r²SCAN+rVV10 run on Sn3Bi2Sb6 (space group R-3m, No. 166) finished: tin 5s density of states at the Fermi energy per eV per tin atom = 0.040, tin 5p density of states at the Fermi energy per eV per tin atom = 0.23, bismuth 6s density of states at the Fermi energy per eV per bismuth atom = 0.017, bismuth 6p density of states at the Fermi energy per eV per bismuth atom = 0.14, antimony 5s density of states at the Fermi energy per eV per antimony atom = 0.025, antimony 5p density of states at the Fermi energy per eV per antimony atom = 0.13
DFT-r2SCAN run on SrAu (space group Cmcm, No. 63) finished: strontium 4d density of states at the Fermi energy per eV per strontium atom = 0.73, gold 5d density of states at the Fermi energy per eV per gold atom = 0.045
DFT-r2SCAN run on PdSnSe2 (space group Pmn21, No. 31) finished: palladium 4d density of states at the Fermi energy per eV per palladium atom = 0.21, tin 5s density of states at the Fermi energy per eV per tin atom = 0.086, tin 5p density of states at the Fermi energy per eV per tin atom = 0.070, selenium 4p density of states at the Fermi energy per eV per selenium atom = 0.25
DFT-r2SCAN run on YMg6Zr (space group P-6m2, No. 187) finished: yttrium 4d density of states at the Fermi energy per eV per yttrium atom = 1.58, zirconium 4d density of states at the Fermi energy per eV per zirconium atom = 1.32
DFT-r2SCAN run on La4PdGa12 (space group Im-3m, No. 229) finished: lanthanum 5d density of states at the Fermi energy per eV per lanthanum atom = 0.29, lanthanum 4f density of states at the Fermi energy per eV per lanthanum atom = 0.078, palladium 4d density of states at the Fermi energy per eV per palladium atom = 0.089, gallium 4s density of states at the Fermi energy per eV per gallium atom = 0.047, gallium 4p density of states at the Fermi energy per eV per gallium atom = 0.18
DFT-r2SCAN run on Y2Ru2Ga (space group Immm, No. 71) finished: yttrium 4d density of states at the Fermi energy per eV per yttrium atom = 0.46, ruthenium 4d density of states at the Fermi energy per eV per ruthenium atom = 0.96, gallium 4s density of states at the Fermi energy per eV per gallium atom = 0.034, gallium 4p density of states at the Fermi energy per eV per gallium atom = 0.30
DFT-r2SCAN run on Mg2PtZn (space group Pmmn, No. 59) finished: platinum 5d density of states at the Fermi energy per eV per platinum atom = 0.21, zinc 3d density of states at the Fermi energy per eV per zinc atom = 0.006
DFT-r2SCAN run on CaZn2GaSi (space group I-4m2, No. 119) finished: calcium 3d density of states at the Fermi energy per eV per calcium atom = 0.20, zinc 3d density of states at the Fermi energy per eV per zinc atom = 0.009, gallium 4s density of states at the Fermi energy per eV per gallium atom = 0.076, gallium 4p density of states at the Fermi energy per eV per gallium atom = 0.28, silicon 3p density of states at the Fermi energy per eV per silicon atom = 0.20
DFT-r2SCAN run on SrCa2Cu9 (space group R-3m) finished: strontium 4d density of states at the Fermi energy per eV per strontium atom = 0.60, calcium 3d density of states at the Fermi energy per eV per calcium atom = 0.54, copper 3d density of states at the Fermi energy per eV per copper atom = 0.10
DFT-r2SCAN run on NiPtZn3 (space group C2/c, No. 15) finished: nickel 3d density of states at the Fermi energy per eV per nickel atom = 0.39, platinum 5d density of states at the Fermi energy per eV per platinum atom = 0.16, zinc 3d density of states at the Fermi energy per eV per zinc atom = 0.008
DFT-r2SCAN run on Cr5S8 (space group C2/m, No. 12) finished: chromium 3d density of states at the Fermi energy per eV per chromium atom = 0.21, sulfur 3p density of states at the Fermi energy per eV per sulfur atom = 0.18
DFT-r2SCAN run on RhIr5Ga6 (space group Cmmm, No. 65) finished: rhodium 4d density of states at the Fermi energy per eV per rhodium atom = 0.66, iridium 5d density of states at the Fermi energy per eV per iridium atom = 0.40, gallium 4s density of states at the Fermi energy per eV per gallium atom = 0.060, gallium 4p density of states at the Fermi energy per eV per gallium atom = 0.10
DFT-r2SCAN run on La2IrPd3Ge4 (space group P4mm, No. 99) finished: lanthanum 5d density of states at the Fermi energy per eV per lanthanum atom = 0.75, lanthanum 4f density of states at the Fermi energy per eV per lanthanum atom = 0.086, iridium 5d density of states at the Fermi energy per eV per iridium atom = 0.45, palladium 4d density of states at the Fermi energy per eV per palladium atom = 0.32, germanium 4s density of states at the Fermi energy per eV per germanium atom = 0.053, germanium 4p density of states at the Fermi energy per eV per germanium atom = 0.47
DFT-r2SCAN run on Cr2Pd9Bi (space group P4/mmm, No. 123) finished: chromium 3d density of states at the Fermi energy per eV per chromium atom = 1.47, palladium 4d density of states at the Fermi energy per eV per palladium atom = 0.85, bismuth 6s density of states at the Fermi energy per eV per bismuth atom = 0.051, bismuth 6p density of states at the Fermi energy per eV per bismuth atom = 0.46
r²SCAN+U run on SrCuIrO5 (space group C2/c) finished: strontium 4d density of states at the Fermi energy per eV per strontium atom = 0.007, copper 3d density of states at the Fermi energy per eV per copper atom = 0.012, iridium 5d density of states at the Fermi energy per eV per iridium atom = 0.13, oxygen 2p density of states at the Fermi energy per eV per oxygen atom = 0.036
DFT-r2SCAN run on ZnIn2Ga9 (space group P4/mmm, No. 123) finished: zinc 3d density of states at the Fermi energy per eV per zinc atom = 0.014, indium 5s density of states at the Fermi energy per eV per indium atom = 0.11, indium 5p density of states at the Fermi energy per eV per indium atom = 0.28, gallium 4s density of states at the Fermi energy per eV per gallium atom = 0.092, gallium 4p density of states at the Fermi energy per eV per gallium atom = 0.32
DFT-r2SCAN run on Ba2Cu7Al12 (space group P-6, No. 174) finished: barium 5d density of states at the Fermi energy per eV per barium atom = 0.46, copper 3d density of states at the Fermi energy per eV per copper atom = 0.083, aluminum 3p density of states at the Fermi energy per eV per aluminum atom = 0.31
DFT-r2SCAN run on La2NiGe (space group Pnma, No. 62) finished: lanthanum 5d density of states at the Fermi energy per eV per lanthanum atom = 0.68, lanthanum 4f density of states at the Fermi energy per eV per lanthanum atom = 0.074, nickel 3d density of states at the Fermi energy per eV per nickel atom = 0.31, germanium 4s density of states at the Fermi energy per eV per germanium atom = 0.012, germanium 4p density of states at the Fermi energy per eV per germanium atom = 0.28
DFT-r2SCAN run on Cr3Pd12In (space group P4/mmm, No. 123) finished: chromium 3d density of states at the Fermi energy per eV per chromium atom = 1.63, palladium 4d density of states at the Fermi energy per eV per palladium atom = 1.00, indium 5s density of states at the Fermi energy per eV per indium atom = 0.10, indium 5p density of states at the Fermi energy per eV per indium atom = 0.19
DFT-r2SCAN run on Hf5Nb (space group P-62m) finished: hafnium 5d density of states at the Fermi energy per eV per hafnium atom = 0.95, niobium 4d density of states at the Fermi energy per eV per niobium atom = 1.27
r²SCAN+rVV10 run on Ni2IrTe6 (space group P-31m, No. 162) finished: nickel 3d density of states at the Fermi energy per eV per nickel atom = 0.36, iridium 5d density of states at the Fermi energy per eV per iridium atom = 0.20, tellurium 5s density of states at the Fermi energy per eV per tellurium atom = 0.018, tellurium 5p density of states at the Fermi energy per eV per tellurium atom = 0.36
DFT-r2SCAN run on ScPd2Pt5 (space group I4/mmm) finished: scandium 3d density of states at the Fermi energy per eV per scandium atom = 0.13, palladium 4d density of states at the Fermi energy per eV per palladium atom = 1.04, platinum 5d density of states at the Fermi energy per eV per platinum atom = 1.06
DFT-r2SCAN run on Pr4Y11S22 (space group C2/m) finished: praseodymium 5d density of states at the Fermi energy per eV per praseodymium atom = 0.27, yttrium 4d density of states at the Fermi energy per eV per yttrium atom = 0.093, sulfur 3p density of states at the Fermi energy per eV per sulfur atom = 0.013
DFT-r2SCAN run on SnV4Se8 (space group C2/m, No. 12) finished: tin 5s density of states at the Fermi energy per eV per tin atom = 0.28, tin 5p density of states at the Fermi energy per eV per tin atom = 0.037, vanadium 3d density of states at the Fermi energy per eV per vanadium atom = 0.29, selenium 4p density of states at the Fermi energy per eV per selenium atom = 0.12
DFT-r2SCAN run on Sc3Ag2Zn4 (space group C2/m, No. 12) finished: scandium 3d density of states at the Fermi energy per eV per scandium atom = 1.01, silver 4d density of states at the Fermi energy per eV per silver atom = 0.054, zinc 3d density of states at the Fermi energy per eV per zinc atom = 0.010
DFT-r2SCAN run on Y3RhPt2AlSn2 (space group Amm2) finished: yttrium 4d density of states at the Fermi energy per eV per yttrium atom = 0.55, rhodium 4d density of states at the Fermi energy per eV per rhodium atom = 0.36, platinum 5d density of states at the Fermi energy per eV per platinum atom = 0.16, aluminum 3p density of states at the Fermi energy per eV per aluminum atom = 0.43, tin 5s density of states at the Fermi energy per eV per tin atom = 0.015, tin 5p density of states at the Fermi energy per eV per tin atom = 0.41
DFT-r2SCAN run on D019 TiCo3 finished: titanium 3d density of states at the Fermi energy per eV per titanium atom = 0.71, cobalt 3d density of states at the Fermi energy per eV per cobalt atom = 1.04
DFT-r2SCAN run on BaRhAl (space group Pnma, No. 62) finished: barium 5d density of states at the Fermi energy per eV per barium atom = 0.64, rhodium 4d density of states at the Fermi energy per eV per rhodium atom = 0.37, aluminum 3p density of states at the Fermi energy per eV per aluminum atom = 0.50
DFT-r2SCAN run on Mn5Co (space group P4/mmm, No. 123) finished: manganese 3d density of states at the Fermi energy per eV per manganese atom = 0.42, cobalt 3d density of states at the Fermi energy per eV per cobalt atom = 0.12
DFT-r2SCAN run on Cu2AuGa (space group Pmmn, No. 59) finished: copper 3d density of states at the Fermi energy per eV per copper atom = 0.11, gold 5d density of states at the Fermi energy per eV per gold atom = 0.10, gallium 4s density of states at the Fermi energy per eV per gallium atom = 0.11, gallium 4p density of states at the Fermi energy per eV per gallium atom = 0.44
DFT-r2SCAN run on YbPtZn (space group Pnma, No. 62) finished: ytterbium 5d density of states at the Fermi energy per eV per ytterbium atom = 0.41, ytterbium 4f density of states at the Fermi energy per eV per ytterbium atom = 0.93, platinum 5d density of states at the Fermi energy per eV per platinum atom = 0.16, zinc 3d density of states at the Fermi energy per eV per zinc atom = 0.007
r²SCAN+U run on Mn2ScO6 (space group P-31m, No. 162) finished: manganese 3d density of states at the Fermi energy per eV per manganese atom = 0.46, scandium 3d density of states at the Fermi energy per eV per scandium atom = 0.091, oxygen 2p density of states at the Fermi energy per eV per oxygen atom = 1.02